{"compound": "hexagonal BP", "space_group": "P-6m2, No. 187", "method": "LDA", "unit cell volume [Å³]": 61.46, "number of atoms in the cell": 4, "volume per atom [Å³]": 15.36}
{"compound": "Ir2BiAsS2", "space_group": "P21", "method": "PBEsol", "unit cell volume [Å³]": 212.5, "number of formula units Z": 2}
{"compound": "triclinic C13H12Cl2O6Zn", "space_group": "P-1, No. 2", "method": "r2SCAN+rVV10", "unit cell volume [Å³]": 720.1, "number of atoms in the cell": 68}
{"compound": "CuCr2S4", "space_group": "I41/amd", "method": "SevenNet-0 (machine-learned potential)", "volume of the conventional unit cell [Å³]": 478.3, "number of formula units Z": 4}
{"compound": "cubic CdV3N", "space_group": "Pm-3m, No. 221", "method": "PBE", "volume of the unit cell (Z = 1) [Å³]": 64.99}
{"compound": "trigonal Mg2GeO4", "space_group": "P-3m1, No. 164", "method": "rigid-ion Morse (force field)", "volume of the unit cell (14 atoms) [Å³]": 159.6}
{"compound": "monoclinic Ga3Sc4Si5", "space_group": "Cm, No. 8", "method": "vdW-DF3-opt2", "volume of the conventional unit cell [Å³]": 410.6, "number of atoms in the cell": 24}
{"compound": "hexagonal AuHgBa2As2", "space_group": "P-6m2, No. 187", "method": "r2SCAN+SOC", "unit cell volume (6 atoms) [Å³]": 172.7}
{"compound": "trigonal Tl2CsI3", "space_group": "P-3m1, No. 164", "method": "PET-OMAD-S (machine-learned potential)", "unit cell volume (Z = 1) [Å³]": 269.3}
{"compound": "monoclinic ordered Hf0.75Zr0.25S1.5Se0.5", "space_group": "Pm, No. 6", "method": "LDA", "unit-cell volume [Å³]": 253.5, "number of atoms in the cell": 12}
{"compound": "YZr5Pb2Se", "space_group": "Amm2", "method": "r2SCAN", "volume of the unit cell (Z = 2) [Å³]": 416.0}
{"compound": "KVWBr6", "space_group": "P312", "method": "r2SCAN+rVV10", "volume of the unit cell [Å³]": 279.0, "number of formula units Z": 1}
{"compound": "YZr3", "space_group": "P63/mmc", "method": "r2SCAN", "unit cell volume [Å³]": 203.0, "number of formula units Z": 2, "volume per atom [Å³]": 25.38}
{"compound": "orthorhombic NiNaKF4", "space_group": "Fmm2, No. 42", "method": "r2SCAN", "volume of the unit cell (28 atoms) [Å³]": 385.4}
{"compound": "tetragonal AlCo2W3", "space_group": "P4/mmm, No. 123", "method": "r2SCAN", "unit cell volume [Å³]": 84.06, "number of atoms in the cell": 6, "volume per atom [Å³]": 14.01}
{"compound": "trigonal ZrYSbO6", "space_group": "P-31c, No. 163", "method": "MACE-MPA-0 (machine-learned potential)", "conventional cell volume [Å³]": 246.8, "number of formula units Z": 2, "volume per atom [Å³]": 13.71}